First-principles data

Calculations on BaSnZn (C2/m, No. 12) with PET-OMat-S (machine-learned potential) yield a min. optical phonon freq. at Γ (imag. as negative) of 48.41 cm^-1.

With r2SCAN, we obtain for In4RuY (Pmma, No. 51) a free-carrier plasma energy without interband screening of 3.38 eV, a smallest principal value of unscreened ħω_p of 3.04 eV, a lowest plasmon excitation energy of 12.62 eV, a plasmonic quality factor −ε1/ε2 at 633 nm of 0.01, a total solar absorptance of an opaque surface of 44 % and a light transmittance τv of a 10 nm layer of 20 %.

Calculations on GeSc2 (P4/nmm, No. 129) (on the lattice of Ti2Ge) with r2SCAN+rVV10 yield a D(E) averaged from about 0.2 eV below to about 0.2 eV above EF of 0.536 states/eV per atom.

With rev-vdW-DF2, we obtain for GaInZn (P4/nmm, No. 129) a cell volume per atom of 20.2 A^3/atom.

With HSE06 + SOC, we obtain for n-type carriers in O4SrTe (Pbcn, No. 60) a Seebeck coefficient at 600 K and a carrier concentration of 1e+18 cm⁻³ of -507 uV/K, a Seebeck coefficient at 600 K and a carrier concentration of 1e+19 cm⁻³ of -311 uV/K and a Seebeck coefficient at 600 K and a carrier concentration of 1e+20 cm⁻³ of -135 uV/K.

Calculations on Al3SrZn (Cmcm, No. 63) with r2SCAN yield a Zn 3d electron count per atom (filled states) of 9.9, a Zn 3d-band center vs. EF (occupied states) of -7.58 eV, an Al 3p electron count per atom (filled states) of 2.6 and an Al 3p-band center vs. EF (occupied states) of -2.84 eV.

Calculations on Bi2CaMn2 (P-3m1, No. 164) with r2SCAN + SOC yield a Mn orbital magnetic moment (spin quantization axis along c) of 0.024 Bohr magnetons and an orbital moment of Mn for a-axis magnetisation of 0.067 Bohr magnetons.

With r2SCAN, we obtain for BiScIn2O6 (R3) a r2SCAN-calculated gap in the absence of spin-orbit effects of 3.08 eV.

Calculations on Cu2ZnSiS2Se2 (Fmm2) (-3% biaxial strain in the (001) plane, other dimensions held) with PBEsol (remark: doubtful: two programs disagree under PBEsol) yield an energy relative to the unstrained structure of 20.76 meV per atom.

Calculations on Ag vacancy in AgAuIn2O4 (P-6m2) with HSE06 yield an acceptor ionization energy (0/−1) of 0.12 eV and a charge-state transition level (0/−1) under the CBM of 0.61 eV.

Calculations on a dilute As solute in Cu2ZnGeTe4 (I-42m) with r2SCAN+rVV10 (remark: it replaces Te) yield a dissolution enthalpy under solute-saturated conditions of 0.45 eV and a solute-induced volume change of -14.5 Å³ per solute atom.

With r2SCAN+rVV10, we obtain for AuCrTe4 (P2/m, No. 10) an average phonon frequency of the Au atoms of 96 cm^-1, an average phonon frequency of the Cr atoms of 205 cm^-1 and an average phonon frequency of the Te atoms of 108 cm^-1.

With HSE06 + SOC, we obtain for RuAl2 (Fddd) a 300 K conductivity-to-relaxation-time ratio (undoped) of 3.1e-05 ×10¹⁸ per Ω m s, a 600 K conductivity-to-relaxation-time ratio (undoped) of 0.026 ×10¹⁸ per Ω m s and a 900 K conductivity-to-relaxation-time ratio (undoped) of 0.31 ×10¹⁸ per Ω m s.

With r2SCAN+rVV10, we obtain for P6/mmm LaGa2(10-11) on Pmc21 ScAlN2(110) [wurtzite (10-10)] (remark: this method failed a lab check: work of separation) a work of separation of 1.47 J/m^2.

Calculations on P (R-3m, No. 166) with LDA yield a hole eff. mass (directional harmonic avg.) of 1.476 m0. Measurements on P (black, Cmce) find a hole mass of 0.17 m_e (principal component 1).

With r2SCAN, we obtain for Sc4ZrPd (P4/mmm) a zz component of the Zr electric-field-gradient tensor in its principal axis system of 3.74 ×10²¹ V/m², a zirconium electric field gradient (EFG) asymmetry parameter of 0.00, a Zr quadrupolar coupling constant CQ (absolute value) of 15.9 MHz, a frequency of the uppermost Zr NQR line of 4.77 MHz, a zz component of the Pd electric-field-gradient tensor in its principal axis system of -3.96 ×10²¹ V/m² and a palladium electric field gradient (EFG) asymmetry parameter of 0.00.

With GAM, we obtain for Cd2HgSe3 (Cc, No. 9) a heat of formation of -0.38 eV/atom.

With r2SCAN, we obtain for Ba2Fe3LaO9(10-11) surface (P-3m1, No. 164) (Ba-terminated, with O beneath and, on the other side, FeO2-terminated, with LaO, FeO2 and BaO beneath) an isotropic part of the mean tensile surface stress of -0.1 N/m.

Calculations on Al8CuRhW2 (P312, No. 149) with MS-B86bl yield a cell volume per atom of 14.8 A^3/atom.

Calculations on P42/nmc ZrO2(001) on P41212 SiO2(001) with r2SCAN+rVV10 yield a closest atomic contact across the interface of 1.64 Å and an interface dipole Δ of -1.55 eV.

With PBEsol, we obtain for In2SSe2 (I41md, No. 109) a heat of formation of -0.47 eV/atom.

Calculations on Ge4Ru2Y3 (C2/m, No. 12) with r2SCAN yield a L* of 73, an a* (CIELAB colour) of 0.00, a yellowness (b*) of 1 and a colour coordinate C* (CIELAB) of 1.

With r2SCAN+rVV10, we obtain for CaPb2S5Sn2 (Imm2, No. 44) (remark: doubtful: the cell and its end members may not have kept one structure) a mixing enthalpy with respect to Immm CaPb4S5 and Immm CaSn4S5 of 2.214 meV per atom.

Calculations on Al3KP4Sn(11-22) surface (P3m1, No. 156) with r2SCAN+rVV10 (remark: may be polar) yield a surface energy per unit area of 1.02 J/m^2.

Calculations on Cu2O2Se2Sr2Zn (I4/mmm, No. 139) with r2SCAN yield an electron–LO-phonon coupling constant αe of 0.838, an electron polaron binding energy of 28 meV, an electron polaron mass of 0.21 m0, a hole–LO-phonon Fröhlich coupling αh of 2.35 and an E_bind of the hole polaron of 79 meV.

With r2SCAN+rVV10 with HSE06 band edges, we obtain for a hexagonal WN (0001) contact on orthorhombic SrV2O6 (001) (remark: this method failed a lab check: a barrier's change between two metals on one substrate) an n-type Schottky barrier of 0.53 eV and a p-type Schottky barrier of 3.68 eV.

With r2SCAN, we obtain for CuFeLaSi2 (I-4m2, No. 119) a first-neighbor distance r(Cu–Si) of 2.40 Å, a first-neighbor distance r(Fe–Si) of 2.40 Å and a first-neighbor distance r(La–Si) of 3.20 Å.

Calculations on Ca3MgO4 (R-3m, No. 166) with diffusion Monte Carlo on cohesion (with LDA's fixed nodes) yield an atomisation energy per atom calculated with diffusion QMC of 5.337 eV/atom.

Calculations on CdZn4Se5 (I-4m2) with r2SCAN yield a F_vib(50 K) of 26 meV per atom, a F_vib(100 K) of 21 meV per atom, a F_vib(298 K) of -36 meV per atom, a F_vib(600 K) of -184 meV per atom and a F_vib(1000 K) of -440 meV per atom.

With r2SCAN, we obtain for AlNb5P2 (I4/mcm, No. 140) a partial DOS of Nb 4d states at EF per eV and Nb atom of 0.66, a partial DOS of Al 3p states at EF per eV and Al atom of 0.081 and a partial DOS of P 3p states at EF per eV and P atom of 0.097.

Calculations on TiMo2Al2 (P4/mbm) with PBEsol yield a D(E) averaged from about 0.2 eV below to about 0.2 eV above EF of 0.386 states/eV per atom, a GH of 109.6 GPa, a VRH-averaged elastic modulus E of 272.5 GPa, an elastic stiffness coefficient c11 of 294.7 GPa, an elastic stiffness coefficient c12 of 118.8 GPa and an elastic stiffness coefficient c13 of 113.8 GPa.

With r2SCAN+U, we obtain for Li2MnNpO6 (P1, No. 1) a Mn 3d electron count per atom (filled states) of 4.9, an occupied Mn 3d band center relative to the valence band maximum of -3.35 eV, a Np 6d electron count per atom (filled states) of 1.8, an occupied Np 6d band center relative to the valence band maximum of -4.10 eV, a Np 5f electron count per atom (filled states) of 3.5 and an occupied Np 5f band center relative to the valence band maximum of -2.62 eV.